Computed values

Task: estimate the HSE06 result for Pb6HgS6Se in R3m.
Answer: volume of the unit cell (hexagonal axes) 1441 Å³ and number of atoms in the cell 42

Task: estimate the MACE-MPA-0 (machine-learned potential) result for ScAu4 in I4/m.
Answer: volume of the conventional unit cell 182.3 Å³ and number of atoms in the cell 10

Q: What does r²SCAN give for rhombohedral BaAu2In in R-3m?
A: The volume of the unit cell (hexagonal axes) is 333.7 Å³ and the number of atoms in the cell is 12.

Task: estimate the PBEsol result for cubic MgErIr4 in F-43m.
Answer: unit cell volume 402.6 Å³ and number of formula units Z 4

Q: What does PBEsol give for rhombohedral ZrSn3Se8 in R-3m?
A: The cell volume (hexagonal axes, 36 atoms) is 942.4 Å³.

Q: What does PBE+D3(BJ) give for PtS2 in P-3m1?
A: The cell volume is 51.77 Å³, the number of atoms in the cell is 3 and the volume per atom is 17.26 Å³.

Q: What does r²SCAN give for tetragonal MnNi6Ge in P4/mmm?
A: The conventional cell volume (Z = 1) is 88.96 Å³.

Q: What does r2SCAN+rVV10 give for rhombohedral LiSnP in R-3m?
A: The unit cell volume (hexagonal axes, 18 atoms) is 366.8 Å³ and the volume per atom is 20.38 Å³.

Task: estimate the PBEsol result for TaMo2B2 in P4/mbm.
Answer: volume of the conventional unit cell 116.0 Å³ and number of formula units Z 2

Q: What does r²SCAN give for C54 TiGe2 in Fddd?
A: The unit cell volume (24 atoms) is 382.1 Å³ and the volume per atom is 15.92 Å³.

Task: estimate the r2SCAN+rVV10 result for rhombohedral Na2YGaI6 in R3.
Answer: volume of the conventional unit cell (hexagonal axes) 1150 Å³ and number of formula units Z 3

Q: What does PET-MAD-S 1.6 (machine-learned potential) give for orthorhombic MgCdH3F in Amm2?
A: The unit cell volume (12 atoms) is 138.0 Å³.

Q: What does rVV10 give for Heusler Mn2VGa in Fm-3m?
A: The unit cell volume is 198.6 Å³, the number of formula units Z is 4 and the volume per atom is 12.41 Å³.

Q: What does HSE06 give for tetragonal SnTe2 in I4/mcm?
A: The volume of the unit cell (12 atoms) is 378.9 Å³.

Q: What does PBEsol give for orthorhombic Mg2OS in Pmmn?
A: The cell volume V (8 atoms) is 110.2 Å³.

Task: estimate the PBE result for cubic NiO in F-43m (remark: doubtful).
Answer: unit cell volume (Z = 4) 90.39 Å³ and volume per atom 11.30 Å³

Q: What does HSE06+D3 give for GdCd4O(BO3)3 in Cm?
A: The unit-cell volume (Z = 2) is 424.4 Å³.

Q: What does r²SCAN give for triclinic TlHgInBr5Cl in P1?
A: The unit-cell volume is 311.1 Å³ and the number of atoms in the cell is 9.

Q: What does r²SCAN give for Sc3PtSi3 in Pnma?
A: The unit cell volume is 481.0 Å³ and the number of formula units Z is 4.

Q: What does r²SCAN give for tetragonal SrPd4Pb2 in I4/mcm?
A: The volume of the unit cell is 597.5 Å³ and the number of atoms in the cell is 28.

Q: What does PET-OMat-S (machine-learned potential) give for monoclinic Co2FeCu7 in Pm?
A: The cell volume V (10 atoms) is 116.1 Å³.

Q: What does PBE give for La2Ba2CuO6 in I4/mmm?
A: The volume of the unit cell is 385.0 Å³ and the number of formula units Z is 2.

Task: estimate the HSE06 result for NbWMo4 in P-1.
Answer: volume of the conventional unit cell 94.94 Å³ and number of atoms in the cell 6

Task: estimate the rVV10 result for α-O in C2/m.
Answer: cell volume (4 atoms) 69.15 Å³